Computed values

Formula, Space group, Case, Theory, Remark, Calculated band-gap energy [eV]
Hf2LaN3, P-3m1, -, DFT-HSE06, -, 0.00
Ga8Si, P21/c, -, DFT-r2SCAN, -, 0.00
ordered Sc3Sn0.5Ge0.5S2, C2/m, -, HISS, -, 0.00
TiNb5C3, R3, -, r2SCAN+SOC, -, 0.00
Pt4Mo, I4/mmm, -, TM, -, 0.00
Na3Ti2VTe6, C2/m, -, DFT-HSE06, -, 0.43
InMoO4, Cmmm, -, DFT-HSE06, -, 1.95
FeGa3 (iron trigallide), P42/mnm, -0.75% uniaxial strain along [100], DFT-r2SCAN, -, 0.61
Sc2La4O9, P-3m1, -, DFT-r2SCAN, -, 3.33
GaMnNb, P63/mmc, -, DFT-HSE06, -, 0.00
ordered ZnSe0.75S0.25, R3m, -, DFT-r2SCAN, -, 1.91
PbS3, P21/m, at 1.5 GPa, QSGW, doubtful, 0.61
Ho2O2(SO4) (holmium oxysulfate), C2/c, -, DFT-HSE06, 4f levels left out, 7.14
ordered RbHg0.5Zn0.5F3, Fm-3m, -, DFT-HSE06, -, 3.75
Al5PAs3Sb, Imm2, Imm2 order with 20% unlike pairs, DFT-HSE06, -, 1.70
Er3TlTe2, C2/m, -, DFT-HSE06, 4f levels left out, 0.00